DFT results

Compound	Space group	Functional	Formation energy per atom [eV per atom]
Cu3AgSi2Se6	P1	PET-OMat-S (machine-learned potential)	-0.27